DFT results

orthorhombic CaRu2PN [Cmcm, no. 63] was studied in r2SCAN, where its σ_abs/V for a small spherical nanoparticle in water at λ = 400–700 nm equals 14 μm²/μm³ and its σ_abs/V for a small spherical nanoparticle in water at λ = 700–1350 nm equals 5.4 μm²/μm³.
Within r2SCAN+rVV10, orthorhombic Ag2CdGeTe2Se2 [Fmm2, no. 42] is found to have a σ_abs/V for a small spherical nanoparticle in water at λ = 400–700 nm of 7.4 μm²/μm³ and a σ_abs/V for a small spherical nanoparticle in water at λ = 700–1350 nm of 2.9 μm²/μm³.
Within r2SCAN, tetragonal intermetallic CoNiPd2 [P4/mmm, no. 123] is found to have a σ_abs/V for a small spherical nanoparticle in water at λ = 400–700 nm of 15 μm²/μm³ and a σ_abs/V for a small spherical nanoparticle in water at λ = 700–1350 nm of 4.0 μm²/μm³.
Within r2SCAN, orthorhombic intermetallic La3Pd2Ag3 [Cmcm, no. 63] is found to have a σ_abs/V for a small spherical nanoparticle in water at λ = 400–700 nm of 22 μm²/μm³ and a σ_abs/V for a small spherical nanoparticle in water at λ = 700–1350 nm of 7.0 μm²/μm³.
Within r2SCAN, orthorhombic intermetallic BaCaAu3 [Cmcm, no. 63] is found to have a σ_abs/V for a small spherical nanoparticle in water at λ = 400–700 nm of 27 μm²/μm³ and a σ_abs/V for a small spherical nanoparticle in water at λ = 700–1350 nm of 10 μm²/μm³.
Ag3Au2Ga3 [Cmcm] was studied in r2SCAN, where its σ_abs/V for a small spherical nanoparticle in water at λ = 400–700 nm equals 14 μm²/μm³ and its σ_abs/V for a small spherical nanoparticle in water at λ = 700–1350 nm equals 2.7 μm²/μm³.
rhombohedral intermetallic Ba2AuAl [R3m, no. 160] was studied in r2SCAN+rVV10, where its σ_abs/V for a small spherical nanoparticle in water at λ = 400–700 nm equals 46 μm²/μm³ and its σ_abs/V for a small spherical nanoparticle in water at λ = 700–1350 nm equals 7.0 μm²/μm³.
tetragonal scandium ruthenium silicide (ScRu2Si2) [I4/mmm, no. 139] was studied in r2SCAN, where its σ_abs/V for a small spherical nanoparticle in water at λ = 400–700 nm equals 16 μm²/μm³ and its σ_abs/V for a small spherical nanoparticle in water at λ = 700–1350 nm equals 7.6 μm²/μm³.
Hf2Ni3Cu2 [C2/m] was studied in r2SCAN, where its σ_abs/V for a small spherical nanoparticle in water at λ = 400–700 nm equals 17 μm²/μm³ and its σ_abs/V for a small spherical nanoparticle in water at λ = 700–1350 nm equals 4.6 μm²/μm³.
tetragonal intermetallic Nb4W5Mo [P4/mmm, no. 123] was studied in r2SCAN, where its σ_abs/V for a small spherical nanoparticle in water at λ = 400–700 nm equals 12 μm²/μm³ and its σ_abs/V for a small spherical nanoparticle in water at λ = 700–1350 nm equals 4.1 μm²/μm³.
Within r2SCAN, orthorhombic calcium indium silicide (Ca2InSi2) [Cmmm, no. 65] is found to have a σ_abs/V for a small spherical nanoparticle in water at λ = 400–700 nm of 17 μm²/μm³ and a σ_abs/V for a small spherical nanoparticle in water at λ = 700–1350 nm of 8.1 μm²/μm³.
Within r2SCAN, cubic intermetallic Sc2MgGa [Fm-3m, no. 225] is found to have a σ_abs/V for a small spherical nanoparticle in water at λ = 400–700 nm of 17 μm²/μm³ and a σ_abs/V for a small spherical nanoparticle in water at λ = 700–1350 nm of 3.9 μm²/μm³.
tetragonal intermetallic Ti4RhIn3 [P4/mmm, no. 123] was studied in r2SCAN, where its σ_abs/V for a small spherical nanoparticle in water at λ = 400–700 nm equals 14 μm²/μm³ and its σ_abs/V for a small spherical nanoparticle in water at λ = 700–1350 nm equals 4.8 μm²/μm³.
Within r2SCAN, hexagonal intermetallic Sc2Ni3Al [P63/mmc, no. 194] is found to have a σ_abs/V for a small spherical nanoparticle in water at λ = 400–700 nm of 18 μm²/μm³ and a σ_abs/V for a small spherical nanoparticle in water at λ = 700–1350 nm of 4.5 μm²/μm³.
Within r2SCAN, orthorhombic yttrium nickel boride (YNiB4) [Cmmm, no. 65] is found to have a σ_abs/V for a small spherical nanoparticle in water at λ = 400–700 nm of 14 μm²/μm³ and a σ_abs/V for a small spherical nanoparticle in water at λ = 700–1350 nm of 9.0 μm²/μm³.
Within r2SCAN, monoclinic intermetallic Sc4Pd3Au2 [C2/m, no. 12] is found to have a σ_abs/V for a small spherical nanoparticle in water at λ = 400–700 nm of 20 μm²/μm³ and a σ_abs/V for a small spherical nanoparticle in water at λ = 700–1350 nm of 7.6 μm²/μm³.